Simulation summary

F-43m SiGe(110) covered by P42/mnm ZnF2(100); r²SCAN+rVV10; work of separation (WoS): 1.39 J/m²; shortest interatomic distance across the interface: 1.66 Å; interfacial dipole: 0.343 eV
R-3c AlF3(0001) covered by P63/mmc ScTe(10-10); r²SCAN+rVV10 (remark: this method failed a lab check: work of separation); work of separation (WoS): 0.60 J/m²
Pm-3m LaPd3(100) on I4/mmm TiGa3(001); r²SCAN+rVV10; work of separation (WoS): 3.71 J/m²; shortest interatomic distance across the interface: 2.50 Å; contact potential difference (CPD): 0.10 eV
I41/amd Sn(100) covered by Pm-3m Pd3Sn(111); r²SCAN+rVV10; work of separation (WoS): 1.99 J/m²; shortest interatomic distance across the interface: 2.70 Å; contact potential difference (CPD): 0.63 eV
P-3m1 MgAl2C2(0001) covered by Pm-3m KMgF3(100); r²SCAN+rVV10; work of separation (WoS): 0.873 J/m²; shortest interatomic distance across the interface: 1.92 Å; interfacial dipole: -1.33 eV
C2/m TaAs2(10-1) covered by P-6m2 WC(11-20); r²SCAN+rVV10; work of separation (WoS): 2.09 J/m²; shortest interatomic distance across the interface: 1.95 Å; contact potential difference (CPD): -0.272 eV
I4/mmm NbGa3(112) covered by P21/c MoO2(10-1); r²SCAN+rVV10; work of separation (WoS): 1.65 J/m²; shortest interatomic distance across the interface: 1.88 Å; contact potential difference (CPD): 1.95 eV
Pm-3m Sc3InN(100) on F-43m BAs(110); r²SCAN+rVV10 (remark: this method failed a lab check: work of separation); work of separation (WoS): 2.15 J/m²
P-3m1 BaMg2P2(0001) covered by C2/m Hf2Te(001); r²SCAN+rVV10 (remark: this method failed a lab check: work of separation); work of separation (WoS): 0.77 J/m²
F-43m InP(111)B covered by P63/mmc SrIn2P2(0001), fit 2; r²SCAN+rVV10; work of separation (WoS): 1.77 J/m²; shortest interatomic distance across the interface: 2.48 Å; interfacial dipole: -1.22 eV
Na(110)/C49-structured ZrSi2(001) interface; r²SCAN+rVV10 (remark: this method failed its lab check); interfacial cleavage energy: 1.06 J/m²; work of adhesion W_ad (at most 2γ_metal): 0.53 J/m²; Young's contact angle: 0 °
P63/mmc Ho(0001) on P-3m1 SrZn2P2(0001); r²SCAN+rVV10 (remark: this method failed a lab check: work of separation); work of separation (WoS): 2.27 J/m²
Cmcm HfGe2(001) on P63/mmc TiSe(10-10); r²SCAN+rVV10; work of separation (WoS): 1.18 J/m²; shortest interatomic distance across the interface: 2.48 Å; contact potential difference (CPD): 0.41 eV
Im-3m W(110) covered by Fm-3m Pt(110); r²SCAN+rVV10; work of separation (WoS): 5.53 J/m²; shortest interatomic distance across the interface: 2.56 Å; contact potential difference (CPD): 0.510 eV
P42/mnm MgF2(101) on Pnma BaI2(001); r²SCAN+rVV10; work of separation (WoS): 0.449 J/m²; shortest interatomic distance across the interface: 2.69 Å; interfacial dipole: 0.152 eV
P-4m2 AlInP2(100) [zincblende (110)] covered by P63/mmc Lu(10-10); r²SCAN+rVV10 (remark: this method failed a lab check: work of separation); work of separation (WoS): 2.48 J/m²
Fm-3m ErAs(100) covered by Cmcm YSi(001); r²SCAN+rVV10; work of separation (WoS): 1.31 J/m²; shortest interatomic distance across the interface: 2.83 Å; contact potential difference (CPD): -0.79 eV
Fm-3m ZrC(100) on F-43m CdSe(110); r²SCAN+rVV10 (remark: this method failed a lab check: work of separation); work of separation (WoS): 0.59 J/m²
Pnnm PtGe2(101) covered by I41/amd Sn(110), fit 2; r²SCAN+rVV10; work of separation (WoS): 1.63 J/m²; shortest interatomic distance across the interface: 2.66 Å; contact potential difference (CPD): -0.178 eV
Pnma BiCuS2(001) on F-43m GaSb(100); r²SCAN+rVV10; work of separation (WoS): 0.53 J/m²; shortest interatomic distance across the interface: 2.37 Å
Fddd Ag2SeO4(011) covered by F-43m GaSb(110); r²SCAN+rVV10; work of separation (WoS): 0.91 J/m²; shortest interatomic distance across the interface: 2.01 Å; interfacial dipole: -0.69 eV
P63/mmc Ru(10-10) on Cm AlGa3N4(010) [wurtzite (11-20)]; r²SCAN+rVV10 (remark: this method failed a lab check: work of separation); work of separation (WoS): 2.49 J/m²
Fm-3m LaSb(100) on P4/nmm NdOBr(001); r²SCAN+rVV10 (remark: this method failed a lab check: work of separation); work of separation (WoS): 0.26 J/m²
Fd-3m Si(100) covered by P42/mmc PtS(112), fit 3; r²SCAN+rVV10; work of separation (WoS): 2.33 J/m²; shortest interatomic distance across the interface: 2.19 Å; interfacial dipole: 0.691 eV